Computed values

| crystal | space group | method | result |
|---|---|---|---|
| In2SeS | R3m | r2SCAN+D3(BJ) | conventional cell volume (hexagonal axes) 335.0 Å³; number of formula units Z 3 |
| Lu2In2SeS5 | Cm | PET-OMat-S+D3(BJ) (machine-learned potential) | unit cell volume 494.3 Å³; number of atoms in the cell 20 |
| KIn3Sb2Te2 | P-4m2 | PBEsol | unit cell volume 311.5 Å³; number of atoms in the cell 8 |
| KSrBi | P63/mmc | r2SCAN | cell volume (Z = 2) 222.9 Å³ |
| PBr2Cl11 | C2 | r2SCAN+D4 | volume of the conventional unit cell 875.6 Å³; number of formula units Z 2 |
| Ca3Pt4Ga4 | I-43m | r2SCAN | unit cell volume (Z = 2) 456.3 Å³; volume per atom 20.74 Å³ |
| C₁₆H₁₆Au₂Cl₄CuN₁₀ | C2/m | r2SCAN+rVV10 | volume of the unit cell (Z = 2) 1285 Å³; volume per atom 13.11 Å³ |
| CoAu5 | P4/mmm | EAM (force field) | unit cell volume (6 atoms) 95.89 Å³ |
| Bi4 Mg2 Sr3 | C2/m | MACE-MPA-0 (machine-learned potential) | volume of the conventional unit cell (Z = 2) 618.3 Å³; volume per atom 34.35 Å³ |
| ordered Mg₀.₂₅Zn₀.₇₅Se | I4̄2m | HSE06 | unit-cell volume (16 atoms) 383.0 Å³ |
| InGa2Al2SbAs4 | Cm | SevenNet-l3i5 (machine-learned potential) | unit cell volume 523.1 Å³; number of atoms in the cell 20; volume per atom 26.16 Å³ |
| B1 Ni1 | Pnma | r2SCAN | volume of the unit cell (Z = 4) 63.37 Å³; volume per atom 7.921 Å³ |
| Pt2 Sc1 | I4₁/amd | r2SCAN | cell volume 391.0 Å³; number of atoms in the cell 24 |
| Ba2 Ga1 O6 U1 | Fm3̄m | r2SCAN+U | cell volume V 578.0 Å³; number of atoms in the cell 40 |
| ScSBr | F-43m | PBEsol | volume of the unit cell 1227 Å³; number of formula units Z 16; volume per atom 25.56 Å³ |
| Al2 O6 Sn1 Sr1 | P3̄m1 | LDA | cell volume (Z = 1) 118.5 Å³; volume per atom 11.85 Å³ |